With DFT (LDA), we obtain for Ga3BN4 [#215] an atomic volume of 9.8 A^3/atom.
Calculations on the random-alloy phase of NbN0.233S0.767 [#187] with DFT-r2SCAN yield an atomic volume of 14.6 A^3/atom.
Calculations on scheelite-type NaIO4 [#88] with DFT-HSE06 yield a ΔH_f of -0.55 eV atom⁻¹. In experiments on NaIO4 (I41/a), the formation enthalpy is -0.74153 eV/atom (298 K).
Calculations on La2NiTiO6 [#148] with CHGNet 0.3.0 (machine-learned potential) (remark: not the ground state) yield a G_Hill of 55.15 GPa, a VRH Young's modulus of 147.7 GPa, a C11 of 241.7 GPa, a C12 of 130.1 GPa, a C13 of 107.7 GPa and a C33 of 212.3 GPa.